1. AgGaTeSe (I212121): r2SCAN+rVV10 isochoric heat capacity (50 K) 44.8 J/(mol K), isochoric heat capacity (100 K) 74.0 J/(mol K), isochoric heat capacity (200 K) 91.6 J/(mol K), isochoric heat capacity (298 K) 96.0 J/(mol K), isochoric heat capacity (600 K) 98.8 J/(mol K), isochoric heat capacity (1000 K) 99.6 J/(mol K)
2. MgSnF4 (P-1): DFT-r2SCAN isochoric heat capacity (50 K) 27.6 J/(mol K), isochoric heat capacity (100 K) 66.0 J/(mol K), isochoric heat capacity (200 K) 111.0 J/(mol K), isochoric heat capacity (298 K) 129.0 J/(mol K), isochoric heat capacity (600 K) 144.0 J/(mol K), isochoric heat capacity (1000 K) 147.6 J/(mol K)
3. AgMgP2O7 (C2): DFT-r2SCAN isochoric heat capacity (50 K) 30 J/(mol K), isochoric heat capacity (100 K) 75 J/(mol K), isochoric heat capacity (200 K) 142 J/(mol K), isochoric heat capacity (298 K) 182 J/(mol K), isochoric heat capacity (600 K) 238 J/(mol K), isochoric heat capacity (1000 K) 260 J/(mol K)
4. Ca3CoIrO6 (C2/c): r2SCAN+U isochoric heat capacity (50 K) 33 J/(mol K), isochoric heat capacity (100 K) 102 J/(mol K), isochoric heat capacity (200 K) 186 J/(mol K), isochoric heat capacity (298 K) 224 J/(mol K), isochoric heat capacity (600 K) 260 J/(mol K), isochoric heat capacity (1000 K) 268 J/(mol K)
5. Cu2ZnGeTeS3 (Cm): DFT-r2SCAN isochoric heat capacity (50 K) 59.2 J/(mol K), isochoric heat capacity (100 K) 116.8 J/(mol K), isochoric heat capacity (200 K) 168.0 J/(mol K), isochoric heat capacity (298 K) 184.0 J/(mol K), isochoric heat capacity (600 K) 195.2 J/(mol K), isochoric heat capacity (1000 K) 198.4 J/(mol K)
6. ZnBr2 (I41/acd): r2SCAN+rVV10 isochoric heat capacity (50 K) 35.4 J/(mol K), isochoric heat capacity (100 K) 55.8 J/(mol K), isochoric heat capacity (200 K) 68.7 J/(mol K), isochoric heat capacity (298 K) 72.0 J/(mol K), isochoric heat capacity (600 K) 74.1 J/(mol K), isochoric heat capacity (1000 K) 74.7 J/(mol K); vs lab value: heat capacity = 65.69 J/(mol K) (298 K)
7. Ba5Bi3 (P63/mcm): r2SCAN+rVV10 isochoric heat capacity (50 K) 146.4 J/(mol K), isochoric heat capacity (100 K) 183.2 J/(mol K), isochoric heat capacity (200 K) 195.2 J/(mol K), isochoric heat capacity (298 K) 197.6 J/(mol K), isochoric heat capacity (600 K) 199.2 J/(mol K), isochoric heat capacity (1000 K) 199.2 J/(mol K)
8. SrMgBiF (P4/nmm): r2SCAN+rVV10 isochoric heat capacity (50 K) 34.4 J/(mol K), isochoric heat capacity (100 K) 65.6 J/(mol K), isochoric heat capacity (200 K) 88.0 J/(mol K), isochoric heat capacity (298 K) 94.0 J/(mol K), isochoric heat capacity (600 K) 98.4 J/(mol K), isochoric heat capacity (1000 K) 99.2 J/(mol K)
9. NiCo(TeO3)2 (C2): r2SCAN+U isochoric heat capacity (50 K) 43 J/(mol K), isochoric heat capacity (100 K) 95 J/(mol K), isochoric heat capacity (200 K) 160 J/(mol K), isochoric heat capacity (298 K) 195 J/(mol K), isochoric heat capacity (600 K) 232 J/(mol K), isochoric heat capacity (1000 K) 243 J/(mol K)
10. CdSnGeAsP (P1): DFT-r2SCAN isochoric heat capacity (50 K) 45.5 J/(mol K), isochoric heat capacity (100 K) 81.0 J/(mol K), isochoric heat capacity (200 K) 109.0 J/(mol K), isochoric heat capacity (298 K) 117.0 J/(mol K), isochoric heat capacity (600 K) 122.5 J/(mol K), isochoric heat capacity (1000 K) 124.0 J/(mol K)
11. MoN (P63/mmc): DFT-r2SCAN isochoric heat capacity (50 K) 3.4 J/(mol K), isochoric heat capacity (100 K) 13.6 J/(mol K), isochoric heat capacity (200 K) 29.2 J/(mol K), isochoric heat capacity (298 K) 37.8 J/(mol K), isochoric heat capacity (600 K) 46.2 J/(mol K), isochoric heat capacity (1000 K) 48.6 J/(mol K)
12. Zn2CoO4 (P4122): r2SCAN+U isochoric heat capacity (50 K) 15.4 J/(mol K), isochoric heat capacity (100 K) 48.3 J/(mol K), isochoric heat capacity (200 K) 102.2 J/(mol K), isochoric heat capacity (298 K) 132.3 J/(mol K), isochoric heat capacity (600 K) 161.7 J/(mol K), isochoric heat capacity (1000 K) 169.4 J/(mol K)
13. Ba2CdS3 (Pnma): r2SCAN+rVV10 isochoric heat capacity (50 K) 56.4 J/(mol K), isochoric heat capacity (100 K) 102.6 J/(mol K), isochoric heat capacity (200 K) 133.8 J/(mol K), isochoric heat capacity (298 K) 142.2 J/(mol K), isochoric heat capacity (600 K) 147.6 J/(mol K), isochoric heat capacity (1000 K) 148.8 J/(mol K)
14. Sc2CrIr5B2 (P4/mbm): DFT-r2SCAN isochoric heat capacity (50 K) 53 J/(mol K), isochoric heat capacity (100 K) 126 J/(mol K), isochoric heat capacity (200 K) 192 J/(mol K), isochoric heat capacity (298 K) 218 J/(mol K), isochoric heat capacity (600 K) 240 J/(mol K), isochoric heat capacity (1000 K) 246 J/(mol K)
15. Ba2LuBiO6 (R-3): DFT-r2SCAN isochoric heat capacity (50 K) 58 J/(mol K), isochoric heat capacity (100 K) 122 J/(mol K), isochoric heat capacity (200 K) 184 J/(mol K), isochoric heat capacity (298 K) 212 J/(mol K), isochoric heat capacity (600 K) 238 J/(mol K), isochoric heat capacity (1000 K) 245 J/(mol K)
16. tetragonal Zn3P2: DFT-r2SCAN isochoric heat capacity (50 K) 42.0 J/(mol K), isochoric heat capacity (100 K) 74.0 J/(mol K), isochoric heat capacity (200 K) 104.5 J/(mol K), isochoric heat capacity (298 K) 114.5 J/(mol K), isochoric heat capacity (600 K) 122.0 J/(mol K), isochoric heat capacity (1000 K) 123.5 J/(mol K); vs lab value: heat capacity = 120.2 J/(mol K) (300 K)